With r2SCAN+U, we obtain for Pb₃Cu₃(PO₄)₄ (C2/c, monoclinic) a net magnetization of 0.04 μB per atom.
Calculations on MnGaSi (I4/mmm, tetragonal) with r²SCAN yield a net magnetization of 0.00 μB per atom.
Calculations on Ba₇Sn₄Sb₃O₂₁ (R-3m, rhombohedral) with r2SCAN+rVV10 yield a net magnetization of 0.00 μB per atom.
Calculations on Sr₅Mo₂N₇ (P-1, triclinic) with r2SCAN+rVV10 yield a net magnetization of 0.00 μB per atom.
With r²SCAN, we obtain for La6AlGe2 (Immm) a net magnetization of 0.06 μB per atom.
Calculations on BaEuAg2S2F2 (P4mm) with r²SCAN yield a net magnetization of 0.87 μB per atom.
Calculations on Nb₄V₂CN (P-3m1, trigonal) with r²SCAN yield a net magnetization of 0.48 μB per atom.
With r2SCAN+U, we obtain for CaPu₂B₁₀O₁₉ (C2, monoclinic) a net magnetization of 0.31 μB per atom.
With BEEF-vdW, we obtain for LaCuAl (P-62m, hexagonal) a net magnetization of 0.00 μB per atom.
With r2SCAN+D4, we obtain for BiSbO₃ (Pnma, orthorhombic) a net magnetization of 0.00 μB per atom.
With PBEsol+SOC, we obtain for CoCu₇ (P-6m2, hexagonal) a net magnetization of 0.13 μB per atom.
With HSE, we obtain for MnFeInGa (Pmmm, orthorhombic) (-1% biaxial strain parallel to (010)) a net magnetization of 1.67 μB per atom.